Calculated properties

Calculations on CoIr (C2/m) with r2SCAN + spin-orbit coupling yield an orbital moment of Co with magnetisation in the [−0.40 0 1] direction of 0.097 μ_B.
With r2SCAN + spin-orbit coupling, we obtain for FeNiIr₆ (P4/mmm) an orbital contribution to the Fe magnetic moment with spins oriented along the a axis of 0.073 μ_B.